Calculated properties

rhombohedral As₂Cu₄Na (R3̄m) | r2SCAN meta-GGA | mean atoms-in-molecules (AIM) basin volume for Na: 9.7 Å³ | mean atoms-in-molecules (AIM) basin volume for Cu: 12.8 Å³ | mean atoms-in-molecules (AIM) basin volume for As: 26.3 Å³
ZrN(100) grown on Lu₂O₃(100) | r2SCAN+rVV10 (remark: this method failed a lab check: work of separation) | work of separation: 1.40 J/m2
Fe0.25Ga1.75O3 (R-3c), random alloy | HSE06 hybrid DFT | calculated bandgap energy: 3.74 eV
Mg2GeO4 (Cmc21), at 5 GPa | HSE06 hybrid DFT | calculated lowest direct bandgap: 5.713 eV [experiment: Mg2GeO4 (spinel, Fd-3m): optical gap = 5.1 eV (film, spectroscopic ellipsometry)]
cubic Co₆GaY₁₂ (Im3̄) | r2SCAN+SOC | μ_orb of Y (spins ∥ a): -0.004 μB | μ_orb of Co (spins ∥ a): 0.046 μB
IrSbS (Pca21), at 300 K | r2SCAN meta-GGA | third- to second-order force ratio F_3/F_2 in percent at classical thermal displacements: 11 | % of heat-carrying phonon scattering from 4ph processes: 3 | percentage of κ_lat carried by phonon coherences: 0.00
hexagonal ordered Sr₀.₅Ca₀.₅As (P6̄2m) | r2SCAN+rVV10 and r2SCAN (remark: signs depend on the cell's orientation) | piezoelectric stress coefficient e11: -0.11 C/m²
Y6Bi2TeSe3 (C2/m) | r2SCAN+rVV10 | optical dielectric constant (real part, 633 nm): 2.3 | imaginary permittivity ε″ at 633 nm: 6.8
YSe(100) grown on AgScO₂(011̄2) | r2SCAN+rVV10 | minimum interfacial distance: 2.04 Å | dipole potential step across the interface: -0.472 eV
SmPO4 (P21/c) | r2SCAN meta-GGA | minimum phosphorus–oxygen bond distance d_min: 1.53 Å | minimum samarium–oxygen bond distance d_min: 2.40 Å
tetragonal CaS₄Y₃ (I4/mmm) | r2SCAN meta-GGA | wavelength of the reflectance dip: 420 nm | R at the reflectance dip: 3 %
monoclinic NpO₆Pb₂Pt (C2/m) | r2SCAN meta-GGA | total magnetic moment per atom: 0.00 μ_B/atom